Computed values

compound & space group & system & functional & result \\
\hline
AgHgSe & C2/m & (201) surface & the study of adsorption in HSE06+D4 (starting from r²SCAN's structures) & oxygen adsorption energy E$_{ads}$ at the HSE06-D4 level 2.40 eV; sulfur adsorption energy E$_{ads}$ at the HSE06-D4 level 0.18 eV; ΔE_O* − ΔE_S* at the HSE06-D4 level 2.214 eV \\
CsCuS$_6$ & P$\bar{1}$ & - & optB86b-vdW & lattice parameter a 7.062 Å; b lattice parameter 10.668 Å; lattice parameter c 11.161 Å; unit cell angle ∠(b, c) 74.58 degrees; lattice parameter β 86.81 degrees; angle between the a and b axes 78.46 degrees \\
Ba$_5$Eu & Cmmm & - & DFT-r2SCAN & Eu local moment 7.32 μB \\
Ag$_2$CdSnSe$_3$S & Cm & - & DFT-HSE06 & calculated min. direct gap 0.82 eV; calculated band gap with SOC 0.78 eV; calculated E$_g$^dir (with SOC) 0.78 eV \\
CaZn$_5$Al$_2$ & Immm & - & DFT-r2SCAN & real permittivity ε′ at 633 nm -1.8; imaginary permittivity ε″ at 633 nm 22 \\
LiSiBS$_4$ & I$\bar{4}$ & - & r²SCAN+rVV10 & average volume per atom 18 Å³ per atom \\
Ba$_2$GaSnAs (010) surface & P2$_1$/m & film thickness 9.2 Å & HSE12 & calculated min. direct gap 0.474 eV \\
Ti$_2$Co & I4/mmm & under 8 GPa & DFT-PBEsol & min. optical phonon freq. at Γ (imag. as negative) 204.5 cm^-1 \\